Simulation summary

Task: estimate the hybrid DFT (HSE06) result for hexagonal Pt1 Rh1 Si2 Ti2 (#187) (in the Ti2RhPtGa2 lattice).
Answer: minimum optical phonon frequency ω_min at the Γ point (imaginary modes negative) 109.7 cm⁻¹

Task: estimate the DFT (r2SCAN) result for CaMgCd4 (C2/m).
Answer: mean net atomic charge of Ca from Bader analysis 1.36 e, mean net atomic charge of Mg from Bader analysis 1.40 e and mean net atomic charge of Cd from Bader analysis -0.69 e